Computed values

## argutite (germanium(IV) oxide)
GGA-PBEsol results
volume of the unit cell: 56.38 Å³
number of formula units Z: 2

## Hg₂BeTe₃ (space group Cc)
r²SCAN results
volume of the unit cell: 730.1 Å³
number of atoms in the cell: 24

## CoFe₅O₈ (space group P222₁)
r2SCAN+U results
volume of the unit cell: 298.5 Å³
number of formula units Z: 2
volume per atom: 10.66 Å³

## ScGa3Al4N8 (space group P3m1)
PET-MAD-S 1.6 (machine-learned potential) results
volume of the unit cell (16 atoms): 180.1 Å³

## HgZn₂Te₃ (space group P3m1)
HSE results
volume of the unit cell: 186.4 Å³
number of formula units Z: 1

## K₃NbO₄ (space group I4̄2m)
HSE results
volume of the unit cell (Z = 2): 350.5 Å³
volume per atom: 21.91 Å³

## AlIn2GaAs2P2 (space group Cmm2)
PET-OMat-S+D3(BJ) (machine-learned potential) results
volume of the unit cell: 385.4 Å³
number of formula units Z: 2

## MoReS₃Se (space group Cm)
rVV10 results
volume of the unit cell (Z = 2): 228.8 Å³
volume per atom: 19.06 Å³

## CoPd₂Ni₅ (space group Cmmm)
GGA-PBEsol results
volume of the unit cell: 184.4 Å³
number of atoms in the cell: 16

## ZrFe2Ge2 (space group I4/mmm)
r²SCAN results
volume of the unit cell (Z = 2): 153.9 Å³

## CaAuZn₂Sn (space group Fmm2)
N12 results
volume of the unit cell (Z = 4): 418.1 Å³

## Co₂SbAsS₂ (space group P2₁)
PET-OMat-S+D3(BJ) (machine-learned potential) results
volume of the unit cell: 180.6 Å³
number of formula units Z: 2

## CoPt2In3 (space group P-3m1)
GGA-PBEsol results
volume of the unit cell: 100.6 Å³
number of atoms in the cell: 6

## caesium magnesium fluoride (CsMgF₃) (space group Pm3̄m)
PET-MAD-S 1.6 (machine-learned potential) results
volume of the unit cell: 73.65 Å³
number of atoms in the cell: 5

## Co₂NiSi₆ (space group P3̄m1)
GGA-PBE results
volume of the unit cell (9 atoms): 117.1 Å³

## AgCu₄Al₅ (space group Cm)
PET-OMat-S (machine-learned potential) results
volume of the unit cell: 295.3 Å³
number of atoms in the cell: 20